First-principles data

crystal & space group & functional & bulk modulus B [GPa] \\
\hline
CrIn$_3$F$_6$ & R$\bar{3}$ & r²SCAN+U & 25 \\
AgBa$_8$P$_5$ & P222$_1$ & r2SCAN & 32 \\